DFT results

* Zn₃BeS₄ [I4̄2m], bands: hse06, direction: fastest, kelvin: 300, field: 100, length: 50, height: 1.0: ensemble Monte Carlo (on r2SCAN's valleys corrected by HSE06, with an input set by hand) (remark: with an input chosen by hand) average electron transit velocity for the first 50 nm traveled in a 100 kV/cm field 1.75 10⁷ cm/s, Monte Carlo electron mobility along the field 390 cm²/(V s)
* ZnSc₂S₄ thiospinel: ensemble Monte Carlo (on r2SCAN's valleys corrected by HSE06) average electron transit velocity for the first 50 nm traveled in a 100 kV/cm field 1.22 10⁷ cm/s, electron drift velocity at 100 kV/cm 1.35 10⁷ cm/s
* CaHg₂Se₂S [Cmc2₁]: ensemble Monte Carlo (on r2SCAN's valleys corrected by HSE06) average electron transit velocity for the first 50 nm traveled in a 100 kV/cm field 1.82 10⁷ cm/s, electron drift velocity at 100 kV/cm 0.79 10⁷ cm/s